{"compound": "monoclinic AgZnGaS3", "space_group": "Cm", "method": "derived from AMSET without the carriers' screening of phonons (r2SCAN's bands fitted to HSE06's, with spin-orbit coupling), and from the phonons' Boltzmann equation (r2SCAN)", "peak p-type ZT at 600 K with the lattice thermal conductivity scaled from 300 K": 0.28}